Calculated properties

1. MnRuO4 (P-421m): r2SCAN+U density 5.97 g cm⁻³, energy above the convex hull of competing phases -12 meV atom⁻¹, density of states at the Fermi level 0.16 per eV per atom
2. tetragonal Ga3AlAs4 (#115): DFT (PBEsol) V/N 23 Å³/atom